First-principles data

B20 CoSi (P213); PBE; unit-cell volume (8 atoms) 87.28 Å³
body-centered cubic molybdenum; optB88-vdW; unit-cell volume 31.67 Å³; number of atoms in the cell 2
ZrHf2TiO8 (C222, #21); MACE-MPA-0 (machine-learned potential); unit-cell volume 331.4 Å³; number of formula units Z 2
MgNi2Ga (P63/mmc, #194); r2SCAN+rVV10; unit-cell volume 109.0 Å³; number of formula units Z 2